We ran WC on tetragonal GeSi$_3$TaW (space group P4mm, #99) and found that its volume of the unit cell is 86.15 Å³ and its number of formula units Z is 1. When rhombohedral MgO$_2$Zn (space group R$\bar{3}$m, #166) is calculated with LDA, the conventional cell volume (hexagonal axes) is 220.2 Å³ and the number of formula units Z is 6. When BaPdSeS (space group P21/m) is calculated with r²SCAN, the cell volume (Z = 2) is 217.7 Å³ and the volume per atom is 27.22 Å³. When monoclinic Ag$_3$AuCsP$_2$Rb (space group Cm, #8) is calculated with r²SCAN, the unit cell volume (16 atoms) is 516.3 Å³. When MgZnSSe (space group P3m1) is calculated with r²SCAN, the unit cell volume is 90.92 Å³, the number of formula units Z is 1 and the volume per atom is 22.73 Å³. When orthorhombic CaMoO$_3$ (space group Imma, #74) is calculated with r²SCAN+rVV10, the unit-cell volume is 237.2 Å³ and the number of atoms in the cell is 20. We ran Stillinger-Weber (force field) on monoclinic CdHg$_2$S$_3$ (space group Cm, #8) and found that its volume of the conventional unit cell (24 atoms) is 600.8 Å³. We ran HSE06+D3 on monoclinic NaSb (space group P2$_1$/c, #14) and found that its unit cell volume is 430.2 Å³ and its number of formula units Z is 8. When monoclinic As$_2$BiSr (space group C2/m, #12) is calculated with r²SCAN, the cell volume (16 atoms) is 462.1 Å³. When orthorhombic Au$_6$Ce$_3$Sn$_5$ (space group Pmmn, #59) is calculated with r²SCAN+rVV10, the cell volume V is 641.2 Å³ and the number of formula units Z is 2. We ran PET-MAD-S 1.6 (machine-learned potential) on trigonal ordered Ga$_{0.625}$Al$_{0.375}$N (space group P3m1, #156) and found that its unit-cell volume (16 atoms) is 176.3 Å³ and its volume per atom is 11.02 Å³. We ran r²SCAN+rVV10 on hexagonal GaMn$_3$ (space group P6$_3$/mmc, #194) (remark: doubtful) and found that its cell volume V (Z = 2) is 113.1 Å³ and its volume per atom is 14.14 Å³. We ran TPSS on CdPbSTe (space group Pmm2) and found that its unit cell volume is 122.1 Å³ and its number of formula units Z is 1. We ran r²SCAN on monoclinic ordered Ba$_{0.5}$Sr$_{0.5}$S$_2$ (space group C2, #5) and found that its volume of the unit cell is 332.0 Å³, its number of atoms in the cell is 12 and its volume per atom is 27.67 Å³. We ran rigid-ion Morse (force field) on Ba2ZrTiO6 (space group Fm-3m) and found that its conventional cell volume is 548.4 Å³ and its number of formula units Z is 4. When orthorhombic NiO$_5$SrY$_2$ (space group Cmcm, #63) is calculated with r²SCAN+U, the unit cell volume (36 atoms) is 488.9 Å³ and the volume per atom is 13.58 Å³. We ran PBEsol on IrRhAl2 (space group P4/mmm) and found that its unit cell volume (Z = 1) is 52.99 Å³. When tetragonal BaLa$_2$S$_5$Zn (space group I4/mcm, #140) is calculated with SG4, the unit cell volume is 832.8 Å³ and the number of formula units Z is 4. When IrAg2CuAl4 (space group P3m1) is calculated with r²SCAN, the volume of the unit cell is 125.6 Å³ and the number of formula units Z is 1. We ran EAM (force field) on Pt3AgAu (space group P1) and found that its conventional cell volume (Z = 3) is 233.0 Å³. When monoclinic Au$_8$Mg$_2$Pd (space group C2/m, #12) is calculated with PET-OMAD-S (machine-learned potential), the cell volume V is 365.1 Å³, the number of formula units Z is 2 and the volume per atom is 16.60 Å³. We ran r²SCAN on monoclinic AuCl$_3$ (space group P2$_1$/c, #14) and found that its cell volume V (16 atoms) is 447.2 Å³. We ran GFN1-xTB (tight binding) on zinc-blende CGe (space group F$\bar{4}$3m, #216) and found that its conventional cell volume (8 atoms) is 99.36 Å³. When monoclinic AlN$_{12}$Sc$_4$Y$_7$ (space group Pm, #6) is calculated with r²SCANh, the unit cell volume (Z = 1) is 316.3 Å³. We ran r²SCAN on PbGe5SSe5 (space group Pm) and found that its unit cell volume (12 atoms) is 292.4 Å³ and its volume per atom is 24.37 Å³. We ran PET-OMat-S (machine-learned potential) on Ru6Ag6CuNi3 (space group Fmm2) and found that its volume of the unit cell (64 atoms) is 930.5 Å³. When orthorhombic Cl$_3$HgTl (space group Pnma, #62) is calculated with rVV10, the volume of the conventional unit cell (20 atoms) is 549.6 Å³. We ran SevenNet-l3i5 (machine-learned potential) on hexagonal CrNi$_2$ (space group P6$_3$/mmc, #194) and found that its unit-cell volume is 64.65 Å³ and its number of formula units Z is 2. We ran PBE on tetragonal CNTi$_2$ (space group P4/mmm, #123) and found that its unit cell volume (4 atoms) is 39.52 Å³. When trigonal ordered AlP$_{0.5}$As$_{0.5}$ (space group P3m1, #156) is calculated with revPBE, the cell volume V is 90.48 Å³, the number of atoms in the cell is 4 and the volume per atom is 22.62 Å³. When orthorhombic As$_2$SeY$_5$ (space group Pnma, #62) is calculated with r²SCAN+rVV10, the unit cell volume is 770.9 Å³, the number of atoms in the cell is 32 and the volume per atom is 24.09 Å³. When orthorhombic CoFe (space group Imma, #74) is calculated with PBE, the conventional cell volume is 182.5 Å³ and the number of atoms in the cell is 16.